Calculated properties

According to r2SCAN + spin-orbit coupling, holes in BaSiN2 (Cmce) has a maximum PF/τ at 300 K of 13 ×10¹⁰ W/(m K² s), a maximum PF/τ at 600 K of 29 ×10¹⁰ W/(m K² s) and a maximum PF/τ at 900 K of 43 ×10¹⁰ W/(m K² s).

At the HSE06 + spin-orbit coupling level, negative charge carriers (e⁻) in Sr3Si2P4 (C2/c) shows a maximum PF/τ at 600 K of 25 ×10¹⁰ W/(m K² s) and a maximum PF/τ at 900 K of 41 ×10¹⁰ W/(m K² s).

At the r2SCAN + spin-orbit coupling level, negative charge carriers (e⁻) in SrCuAs (P6_3/mmc) (remark: The undoped crystal's own electrons and holes change the coefficient by 10 μV/K or more up to 10¹⁹ per cm³ at 300 K, up to 10²⁰ at 600 K and up to 10²⁰ at 900 K, and the second set's often at heavier doping and lower temperature too. Those values, of which some even have their sign reversed, hang on the gap, and on giving electrons and holes the same relaxation time. r2SCAN usually makes a gap too narrow. HSE06 gives these bands a gap of 0.49 eV) shows a maximum PF/τ at 300 K of 16 ×10¹⁰ W/(m K² s), a maximum PF/τ at 600 K of 39 ×10¹⁰ W/(m K² s) and a maximum PF/τ at 900 K of 68 ×10¹⁰ W/(m K² s).

According to r2SCAN + spin-orbit coupling, negative charge carriers (e⁻) in Cu2MgSe2 (R-3m) (remark: The undoped crystal's own electrons and holes change the coefficient by 10 μV/K or more up to 10¹⁸ per cm³ at 900 K, and the second set's often at heavier doping and lower temperature too. Those values hang on the gap, and on giving electrons and holes the same relaxation time. r2SCAN usually makes a gap too narrow. HSE06 gives these bands a gap of 1.27 eV) has a maximum PF/τ at 300 K of 1.2 ×10¹⁰ W/(m K² s), a maximum PF/τ at 600 K of 3.4 ×10¹⁰ W/(m K² s) and a maximum PF/τ at 900 K of 6.1 ×10¹⁰ W/(m K² s).

At the r2SCAN + spin-orbit coupling level, holes in Bi2Ti2O7 (C2/m) shows a maximum PF/τ at 300 K of 9.9 ×10¹⁰ W/(m K² s), a maximum PF/τ at 600 K of 22 ×10¹⁰ W/(m K² s) and a maximum PF/τ at 900 K of 29 ×10¹⁰ W/(m K² s).

At the HSE06 + spin-orbit coupling level, holes in Zn4TeSe3 (P-43m) shows a peak thermoelectric power factor per relaxation time at 600 K for a thermopower magnitude of 100 μV/K or more of 19 ×10¹⁰ W/(m K² s).

According to HSE06 + spin-orbit coupling, holes in the valence band of Ag5(PO4)Te (P4/nmm) has a maximum PF/τ at 300 K of 23 ×10¹⁰ W/(m K² s), a maximum PF/τ at 600 K of 59 ×10¹⁰ W/(m K² s) and a maximum PF/τ at 900 K of 86 ×10¹⁰ W/(m K² s).

At the HSE06 + spin-orbit coupling level, holes in orthorhombic ZnSiN2 (Pna21) shows a maximum PF/τ at 300 K of 28 ×10¹⁰ W/(m K² s), a maximum PF/τ at 600 K of 58 ×10¹⁰ W/(m K² s) and a maximum PF/τ at 900 K of 69 ×10¹⁰ W/(m K² s).